Calculations on orthorhombic V-Cr-Al compound V<sub>2</sub>Cr<sub>2</sub>Al<sub>5</sub> (Immm) (+1% biaxial strain parallel to (001)) with PBEsol+DMFT yield a largest lasting moment of a d shell in the paramagnet of 1.230 μB, a largest instantaneous moment of a d shell of 2.380 μB and a mass enhancement of the quasiparticles of 1.994. Calculations on a (111) thin film of Pt (about 9 Å thick, with nickel in place of the outermost platinum) with PBEsol+DMFT yield a largest lasting moment of a d shell in the paramagnet of 0.846 μB and a largest instantaneous moment of a d shell of 1.051 μB. With PBEsol+DMFT, we obtain for the point defect Ni<sub>Cu</sub> in tetragonal Sr<sub>2</sub>CuCrO<sub>3</sub>S (P4/nmm) (doped with 25% nickel) a largest lasting moment of a d shell in the paramagnet of 2.886 μB and a largest instantaneous moment of a d shell of 3.038 μB. With PBEsol+DMFT, we obtain for VHfTaS6 (R-3) (R-3 order with 100% unlike pairs) a largest lasting moment of a d shell in the paramagnet of 1.823 μB, a largest instantaneous moment of a d shell of 2.301 μB and a mass enhancement of the quasiparticles of 3.275. Calculations on tetragonal chromium nitride Cr<sub>8</sub>N (P4<sub>2</sub>/mnm) with PBEsol+DMFT yield a largest lasting moment of a d shell in the paramagnet of 0.377 μB, a largest instantaneous moment of a d shell of 2.027 μB and a mass enhancement of the quasiparticles of 1.376. Calculations on rhombohedral manganese gallium vanadium selenide Mn<sub>3</sub>GaVSe<sub>8</sub> (R3m) with PBEsol+DMFT yield a largest lasting moment of a d shell in the paramagnet of 2.392 μB and a largest instantaneous moment of a d shell of 2.833 μB. With PBEsol+DMFT, we obtain for monoclinic iron titanium sulfide FeTi<sub>2</sub>S<sub>4</sub> (C2/m) (at 2 gigapascals) a largest lasting moment of a d shell in the paramagnet of 0.388 μB, a largest instantaneous moment of a d shell of 1.610 μB and a mass enhancement of the quasiparticles of 1.333. Calculations on Co3NiAl2 (Cm) (+0.8% biaxial strain in the (100) plane) with PBEsol+DMFT yield a largest lasting moment of a d shell in the paramagnet of 0.674 μB, a largest instantaneous moment of a d shell of 1.542 μB and a mass enhancement of the quasiparticles of 1.869. With PBEsol+DMFT, we obtain for hexagonal tungsten vanadium telluride WVTe<sub>4</sub> (P-6m2) a largest lasting moment of a d shell in the paramagnet of 0.771 μB, a largest instantaneous moment of a d shell of 2.009 μB and a mass enhancement of the quasiparticles of 1.739. With PBEsol+DMFT, we obtain for tetragonal Fe-Pt-Ni compound Fe<sub>4</sub>Pt<sub>5</sub>Ni (P4/mmm) (at 6 gigapascals) a largest lasting moment of a d shell in the paramagnet of 2.602 μB and a largest instantaneous moment of a d shell of 2.831 μB. Calculations on D022 NbAl<sub>3</sub> with PBEsol+DMFT yield a largest lasting moment of a d shell in the paramagnet of 0.080 μB, a largest instantaneous moment of a d shell of 1.699 μB and a mass enhancement of the quasiparticles of 1.086. Calculations on tetragonal Mo<sub>2</sub>B (I4/mcm) with PBEsol+DMFT yield a largest lasting moment of a d shell in the paramagnet of 0.103 μB, a largest instantaneous moment of a d shell of 1.735 μB and a mass enhancement of the quasiparticles of 1.097.